- Ag8Au2Zn in C2/m, no. 12: r2SCAN meta-GGA mean atoms-in-molecules (AIM) basin volume for Ag 16.8 Å3, mean atoms-in-molecules (AIM) basin volume for Au 19.5 Å3, mean atoms-in-molecules (AIM) basin volume for Zn 13.9 Å3
- Ba2Pu2O7 in Imma, no. 74: r²SCAN+U mean atoms-in-molecules (AIM) basin volume for Ba 24.5 Å3, mean atoms-in-molecules (AIM) basin volume for Pu 15.0 Å3, mean atoms-in-molecules (AIM) basin volume for O 15.4 Å3
- alpha-Na2MgPb: r2SCAN meta-GGA mean atoms-in-molecules (AIM) basin volume for Na 11.7 Å3, mean atoms-in-molecules (AIM) basin volume for Mg 14.7 Å3, mean atoms-in-molecules (AIM) basin volume for Pb 75.8 Å3
- C11H15N3OS in P-1, no. 2: r²SCAN+rVV10 mean atoms-in-molecules (AIM) basin volume for C 8.4 Å3, mean atoms-in-molecules (AIM) basin volume for H 6.5 Å3, mean atoms-in-molecules (AIM) basin volume for O 18.6 Å3, mean atoms-in-molecules (AIM) basin volume for N 16.9 Å3, mean atoms-in-molecules (AIM) basin volume for S 25.2 Å3
- bismuth tungstate (Bi2WO6) in C2/m, no. 12: r2SCAN meta-GGA mean atoms-in-molecules (AIM) basin volume for Bi 17.8 Å3, mean atoms-in-molecules (AIM) basin volume for W 8.9 Å3, mean atoms-in-molecules (AIM) basin volume for O 13.3 Å3
- CsPCl6 in R-3m, no. 166: r²SCAN+rVV10 mean atoms-in-molecules (AIM) basin volume for Cs 38.9 Å3, mean atoms-in-molecules (AIM) basin volume for P 6.9 Å3, mean atoms-in-molecules (AIM) basin volume for Cl 29.2 Å3
- NaSn2SbCl8 in P2/m, no. 10: r²SCAN+rVV10 mean atoms-in-molecules (AIM) basin volume for Na 9.5 Å3, mean atoms-in-molecules (AIM) basin volume for Sn 22.3 Å3, mean atoms-in-molecules (AIM) basin volume for Sb 18.6 Å3, mean atoms-in-molecules (AIM) basin volume for Cl 33.5 Å3
- Tl5Al3Se8 in P-42m, no. 111: r²SCAN+rVV10 mean atoms-in-molecules (AIM) basin volume for Tl 26.5 Å3, mean atoms-in-molecules (AIM) basin volume for Al 6.4 Å3, mean atoms-in-molecules (AIM) basin volume for Se 34.1 Å3
- η8-Cu5Sn4: r2SCAN meta-GGA mean atoms-in-molecules (AIM) basin volume for Cu 13.8 Å3, mean atoms-in-molecules (AIM) basin volume for Sn 22.0 Å3
- RuRhGaSn in F-43m, no. 216: r2SCAN meta-GGA mean atoms-in-molecules (AIM) basin volume for Ru 17.1 Å3, mean atoms-in-molecules (AIM) basin volume for Rh 16.9 Å3, mean atoms-in-molecules (AIM) basin volume for Ga 11.9 Å3, mean atoms-in-molecules (AIM) basin volume for Sn 14.6 Å3
- K2NiBr2Cl2 in Fmmm, no. 69: r²SCAN+U+rVV10 mean atoms-in-molecules (AIM) basin volume for K 20.9 Å3, mean atoms-in-molecules (AIM) basin volume for Ni 16.2 Å3, mean atoms-in-molecules (AIM) basin volume for Br 40.7 Å3, mean atoms-in-molecules (AIM) basin volume for Cl 32.5 Å3
- In5Ge in Cmmm, no. 65: r2SCAN meta-GGA mean atoms-in-molecules (AIM) basin volume for In 25.7 Å3, mean atoms-in-molecules (AIM) basin volume for Ge 24.5 Å3
- Rb8Ga5H15 in Fd-3, no. 203: r2SCAN meta-GGA mean atoms-in-molecules (AIM) basin volume for Rb 30.5 Å3, mean atoms-in-molecules (AIM) basin volume for Ga 20.2 Å3, mean atoms-in-molecules (AIM) basin volume for H 15.5 Å3
- Tl2BeSnSe4 in I-4, no. 82: r²SCAN+rVV10 mean atoms-in-molecules (AIM) basin volume for Tl 30.7 Å3, mean atoms-in-molecules (AIM) basin volume for Be 2.5 Å3, mean atoms-in-molecules (AIM) basin volume for Sn 20.8 Å3, mean atoms-in-molecules (AIM) basin volume for Se 33.5 Å3
- ordered W0.5Mo0.5S2 in Cmm2, no. 35: r²SCAN+rVV10 mean atoms-in-molecules (AIM) basin volume for W 12.7 Å3, mean atoms-in-molecules (AIM) basin volume for Mo 12.3 Å3, mean atoms-in-molecules (AIM) basin volume for S 21.3 Å3
- Sr6RhIr in Amm2, no. 38: r²SCAN+rVV10 mean atoms-in-molecules (AIM) basin volume for Sr 31.0 Å3, mean atoms-in-molecules (AIM) basin volume for Rh 51.9 Å3, mean atoms-in-molecules (AIM) basin volume for Ir 51.8 Å3